First-principles data

formula  space group  case  method  largest long-lived local moment along one axis in paramagnetic DMFT [μB]  largest equal-time local moment along one axis in DMFT [μB]
FeVO3  R32  u: 7.3, double counting: following, kelvin: 600  PBEsol+DMFT at 600 K with U = 7.3 eV, paramagnetic  4.7  4.77
Mg5Mn2O8  Immm  double counting: following, kelvin: 600  PBEsol+DMFT at 600 K, paramagnetic  4.8  4.82
K2MnVO4  Pc  double counting: following, kelvin: 600  PBEsol+DMFT at 600 K, paramagnetic  4.8  4.80
Li6PdI8  Fm-3m  double counting: following, kelvin: 600  PBEsol+DMFT at 600 K, paramagnetic  0.7  1.04
AlCrF6  R-3  double counting: following, kelvin: 600  PBEsol+DMFT at 600 K, paramagnetic  2.9  3.03
Cs$_{2}$VBr$_{6}$  I4/mmm, tetragonal  double counting: following, kelvin: 600  PBEsol+DMFT at 600 K, paramagnetic  1.1  1.76
CsCuF$_{3}$  I4/mcm, tetragonal  double counting: following, kelvin: 600  PBEsol+DMFT at 600 K, paramagnetic  0.9  0.97
MnTiSe$_{2}$  P$\bar{3}$m1, trigonal  u: 5.8, double counting: following, kelvin: 600  PBEsol+DMFT at 600 K with U = 5.8 eV, paramagnetic  4.7  4.76